Formula & Space group & System & Method & Remark & Result \\
\hline
GaNi$_{2}$Se$_{2}$S & Cc & 300 K & r2SCAN & - & median free path (heat carriers) 56 nm; median speed (heat carriers) 2.4 km/s; median lifetime (heat carriers) 20 ps \\
Al$_{2}$GaY$_{3}$N$_{6}$ & P3m1 & - & MACE-MPA-0 (machine-learned potential) & - & shear modulus (Hill average) 28.66 GPa; Young's modulus (Hill average) 79.69 GPa; elastic constant C11 170.7 GPa; elastic constant C12 85.07 GPa; elastic constant C13 98.21 GPa; elastic constant C33 190.6 GPa \\
Cu$_{8}$Ag & I4/mmm & - & PBEsol & - & density of states within about 0.2 eV of the Fermi level 0.282 states/eV per atom; energy relative to the P-31m structure -7.29 meV/atom \\
stannite-type CuMn2InSe4 & I-42m & -2.25% biaxial strain in the (001) plane, other dimensions held & PBEsol & - & net moment 0.00 μB/atom \\
K$_{2}$RbCsOI$_{2}$ & I4mm & - & r2SCAN+rVV10 & - & energy above hull 3 meV/atom; cohesive energy 2.86 eV/atom; density 3.58 g/cm³; formation energy with spin-orbit coupling -1.533 eV/atom \\
P63mc GaN(10-10) on R-3c Al2O3(01-12) & - & - & r2SCAN+rVV10 & - & work of separation 1.27 J/m²; shortest distance across 1.93 Å; interface dipole 0.285 eV \\
Sr2Ir2O7 & Fd-3m & - & r2SCAN & - & volume 12.9 Å³/atom \\
RbNa2BO3 & Pmmn & N on O's site, site 4f at 0.54 0.25 0.66 & r2SCAN with HSE06 band edges & further charges may be stable & transition level above valence band (0/-1) 3.15 eV; transition level below conduction band (0/-1) 1.70 eV \\